Calculated properties

With r2SCAN+rVV10, we obtain for n = 3 Ruddlesden–Popper Ti3Sr4O10 a volume of the conventional unit cell (Z = 2) of 425.7 Å³.
Calculations on CdMgTe2 (I-42d) with r2SCAN+rVV10 yield a unit cell volume of 543.5 Å³ and a number of formula units Z of 4.
With rev-vdW-DF2, we obtain for ZnSO4·7H2O (P212121) a conventional cell volume (108 atoms) of 954.7 Å³.
Calculations on ZrTeSe (P1) with DFT (PBEsol) yield a unit cell volume (Z = 2) of 139.9 Å³.